* H3 Nb1 Se6 Ta2 (space group Cm, no. 8): HSE06+D3 mean bond length at the Ta site for 3-fold coordination 1.964 Å, mean bond length at the Nb site for 3-fold coordination 1.952 Å